DFT results

Crystal	Space group	Theory	Result
Zn2CdS2Te	P3m1	Stillinger-Weber (force field)	cell volume V (6 atoms) 146.6 Å³; volume per atom 24.44 Å³
Zr2SbSi3	C2/m	PET-OMat-S (machine-learned potential)	cell volume V (Z = 4) 445.2 Å³
Pd2AuSn	Fm-3m	DFT-r2SCAN	cell volume V 270.3 Å³; number of atoms in the cell 16
GaInY2	Amm2	DFT-PBEsol	cell volume V (8 atoms) 201.9 Å³; volume per atom 25.24 Å³
Pb2Sn4STe5	P3m1	MACE-MPA-0 (machine-learned potential)	cell volume V (12 atoms) 389.7 Å³
MgAg2Cu	Fm-3m	EAM (force field)	cell volume V (16 atoms) 277.8 Å³
CuYOBr2	Cmme	DFT-r2SCAN	cell volume V (20 atoms) 459.0 Å³; volume per atom 22.95 Å³
Ga2Li3	R-3m	vdW-DF-C09	cell volume V (hexagonal axes) 225.7 Å³; number of atoms in the cell 15